We ran r2SCAN meta-GGA on NbAl (P21/m) and found that its electronic density of states near the Fermi level (within about 0.2 eV) is 0.493 states/eV per atom, its Fermi-surface average of v_F is 4.559 10⁵ m/s, its shear modulus (VRH average) is 66.87 GPa, its E_VRH is 174.9 GPa, its polycrystalline Poisson's ratio ν (Hill average) is 0.307 and its longitudinal acoustic velocity (polycrystalline average) is 6.348 km/s.
When Cd incorporated on the Ga sublattice (next to 4 As) in Ga8P3As3Sb2 (Amm2) (1 out of 16) is calculated with SevenNet-0 (machine-learned potential), the substitutional energy is 0.57 eV.
When BaIn3Sn (Imm2) is calculated with r2SCAN meta-GGA, the shear modulus μ is 10.3 GPa, the Young's modulus is 28.5 GPa, the Poisson's ratio is 0.38, the mass per unit volume is 6.40 g/cm^3, the bulk modulus is 39.6 GPa and the universal anisotropy is 13.
We ran r2SCAN+rVV10 on RbCoCrTe3 (P21/m) and found that its mean Bader effective charge Q_B of Rb is 0.78 e, its mean Bader effective charge Q_B of Co is 0.37 e, its mean Bader effective charge Q_B of Cr is 1.02 e and its mean Bader effective charge Q_B of Te is -0.72 e.
When laitakarite (Bi4Se2S) (under an applied pressure of 3 GPa) is calculated with r2SCAN+D3(BJ), the V/N is 27.9 Å³ per atom.
We ran HSE06 hybrid DFT on BeFe2Br8 (P1) and found that its size of the largest magnetic moment inside any iron atomic sphere is 3.88 μ_B and its size of the largest magnetic moment inside any bromine atomic sphere is 0.18 μ_B.
When Ag6BrF7 (R3) is calculated with HSE06 hybrid DFT, the theoretical E_g (direct) is 0.30 eV, the theoretical band gap with SOC is 0.24 eV and the theoretical spin-orbit-corrected direct band-gap energy is 0.27 eV.
When the H interstitial in 8H-SiC (P63mc) is calculated with r2SCAN with HSE06 band edges, the (1+/1-) charge transition level above the VBM is 1.79 eV and the (1+/1-) charge transition level below the CBM is 0.86 eV.